compound; symmetry; system; functional; result
In₃N₂As; I4̄m2; -; r2SCAN-L; atomic volume 19.4 Å³ per atom
kotulskite (palladium monotelluride); P6₃/mmc; -; PBEsol + SOC; "TCR at 300 K 0.34 % per K; 77 K resistivity 5.7 μΩ·cm; resistivity of a 8 nm nanowire along the most favorable of the three axes at 300 K 33 μΩ·cm; current-weighted MFP at 300 K 4.8 nm; Drude lifetime τ_D at T = 300 K 5.8 fs; Wiedemann–Franz electronic thermal conductivity at 300 K 27 W m⁻¹ K⁻¹"
InBiSe₃; Pnma; (100) slab, 9.8 Å thick film; DFT (r2SCAN); surface energy γ 0.30 J/m^2
HfTa2Ir9; P4/mmm; -; DFT (r2SCAN); bulk modulus B_0 332 GPa
MoW₂; Cmcm; -; PET-OMat-S (machine-learned potential); atomic volume 16.0 Å³ per atom
Al₂ZnSe₃Te; P1; neutral vacant aluminum site (site 2 of 2), 35 atoms/cell; DFT (PBEsol); "total spin magnetic moment of the cell 0.925 μ_B; maximum spin magnetic moment on a single atom 0.223 μ_B"
CdCN₂ (011̄2)/YAlO₃ (001) heterointerface; -; -; r2SCAN+rVV10 with HSE06 band edges; "valence-band edge of CdCN₂ above that of YAlO₃ 1.51 eV; conduction-band edge of CdCN₂ above that of YAlO₃ -2.25 eV"
AgScY₂O; P4/mmm; -; DFT (r2SCAN); bulk modulus B_0 91 GPa
MgFe₂O₉P₂; Pnma; -; r2SCAN+U; "energy above the convex hull 41 meV per atom; mass density 3.57 g/cm^3"
Ag2CdZn3Ga2S8; P1; at 300 K; DFT (r2SCAN); "intragrain lattice thermal conductivity along a for a grain size of 100 nm 1.5 W m⁻¹ K⁻¹; lattice thermal conductivity κ_L of an individual 100 nm crystallite along the b axis 1.4 W m⁻¹ K⁻¹; lattice thermal conductivity along the c axis within a single 100 nm grain 1.6 W m⁻¹ K⁻¹"
C8H6ClF3N2O4; P-1; -; r2SCAN+rVV10; formation energy -0.40 eV per atom
Y2ScHfN4; P2/m; -; DFT (r2SCAN); "reflectance trough wavelength 630 nm; reflectance at the dip 1 %"